{"formula": "Ni (111) on a Mg2SiO4 (100) (olivine structure) substrate", "xc": "r²SCAN+rVV10 with HSE06 band edges", "barrier height ΦBn [eV]": 3.76}
{"formula": "Zr5Si3/CdSe (0001) stack", "xc": "r²SCAN with HSE06 band edges", "remark": "this method failed a lab check: a barrier's change between two contacts on one III–V crystal; this method failed a lab check: a barrier's change between two nitrides or other such compounds on Si or Ge", "barrier height ΦBn [eV]": -0.376, "barrier height ΦBp [eV]": 1.79}
{"formula": "cubic ScSb (100) contact to orthorhombic BaMgF4 (010)", "xc": "r²SCAN+rVV10 with HSE06 band edges", "remark": "this method failed a lab check: a barrier's change between two metals on one substrate", "barrier height ΦBn [eV]": 2.22, "barrier height ΦBp [eV]": 7.24}
{"formula": "Zr2Ni/β-Ga2O3 (100) stack", "xc": "r²SCAN with HSE06 band edges", "remark": "this method failed its lab check", "barrier height ΦBn [eV]": 0.18, "barrier height ΦBp [eV]": 4.00}
{"formula": "P-6m2 MoP(10-10) on P-3m1 CaCd2As2(0001)", "xc": "r²SCAN+rVV10 with HSE06 band edges", "remark": "this method failed a lab check: a barrier's change between two metals on one substrate", "barrier height ΦBn [eV]": 0.90, "barrier height ΦBp [eV]": 0.00}
{"formula": "body-centered cubic Mo (111) contact to trigonal CaMg2Sb2 (0001)", "xc": "r²SCAN+rVV10 with HSE06 band edges", "remark": "this method failed a lab check: a barrier's change between two metals on one substrate", "barrier height ΦBn [eV]": 0.19, "barrier height ΦBp [eV]": 0.99}
{"formula": "C49-TiSi2/AlGaAs2 (001) stack", "xc": "r²SCAN with HSE06 band edges", "remark": "this method failed a lab check: a barrier's change between two contacts on one III–V crystal; this method failed a lab check: a barrier's change between two nitrides or other such compounds on Si or Ge", "barrier height ΦBn [eV]": 1.09, "barrier height ΦBp [eV]": 0.65}
{"formula": "Cd/InGaAs2 (110) stack", "xc": "r²SCAN with HSE06 band edges", "remark": "this method failed a lab check: a barrier's change between two contacts on one III–V crystal; this method failed a lab check: a barrier's change between two nitrides or other such compounds on Si or Ge", "barrier height ΦBn [eV]": 0.11, "barrier height ΦBp [eV]": 0.40}